First-principles data

Q: What does r2SCAN give for SrMn4Sb12 (space group Im-3, cubic)?
A: The calculated band-gap energy is 0.00 eV.

Task: estimate the r²SCAN+rVV10 shifted to the HSE06 gap result for K3BiPu2Se6 (space group C2/m).
Answer: calculated offset of the absorption onset above the band gap 0.15 eV, direct optical absorption onset E_onset at 10 μm⁻¹ 4.13 eV, direct contribution to the absorption coefficient at 589 nm 0.00 per μm and ideal solar cell efficiency for a 0.5 μm thick absorber with direct absorption only 6.1 %

Q: What does r²SCAN+U+rVV10 give for Fe9Si12B3O40NH8 (space group Cm, monoclinic)?
A: The E_exf is 7.1 meV/Å^2.

Q: What does r2SCAN give for 2-manganese tetraphosphide?
A: The Fröhlich-model mass m* of valence-band holes is 1.4 m_0 and the me* (Fröhlich model) is 1.3 m_0.

Task: estimate the HSE06+D3 result for VF2 (space group P-3m1) (temperature: 300) (remark: without scattering by spins).
Answer: κL along the highest-κL direction (BTE, HSE06, 300 K) 37.05 W/m-K, average isotopically pure lattice thermal conductivity at 300 K (BTE, HSE06) 25.96 W/m-K, κph(300 K) along a from HSE06 Boltzmann transport calculations 37.05 W/m-K, lattice thermal conductivity along the b axis at 300 K from the Boltzmann transport equation with HSE06 37.05 W/m-K and κL,c (300 K, BTE, HSE06) 3.78 W/m-K

Q: What does r²SCAN with HSE06 band edges give for an iron atom occupying a tantalum lattice site in aluminium tantalate (space group I4_1md, tetragonal) (defect formation energy minimized over growth conditions)?
A: The E_form (EF at midgap) is 0.93 eV.

Q: What does r2SCAN give for TaFe4Cu (space group F-43m, cubic)?
A: The L* is 82, the CIE 1976 a* coordinate is -3, the b* value is 8 and the C* is 9.

Q: What does PBEsol give for Na4Si3Ge (space group Pmm2) (+1% biaxial strain in the (010) plane)?
A: The V/N is 24.0 A^3/atom.

Task: estimate the r²SCAN+rVV10 with HSE06 band edges result for interstitial H in MgCdTe2 (space group P-4m2) (in the growth that favours it most).
Answer: formation energy at the VBM for charge state +1 0.97 eV and formation energy at the VBM for charge state -1 3.30 eV

Task: estimate the r²SCAN+rVV10 result for tin(II) sulfide (space group Pmn2_1, orthorhombic) (remark: doubtful: it relaxed to a cell whose proportions differ from the given one's by over 8%).
Answer: ΔE relative to P4/nmm -84.07 meV atom⁻¹

Q: What does MACE-MPA-0 (machine-learned potential) give for MgCdPd4Ga2 (space group P4/mmm, tetragonal)?
A: The lowest optical phonon frequency at Γ (imaginary shown as negative) is 80.94 cm^-1.

Q: What does r2SCAN give for YMgCo2Ge2 (space group P-3m1, trigonal)?
A: The real permittivity ε′ at 633 nm is -1.3 and the ε″(633 nm) is 12.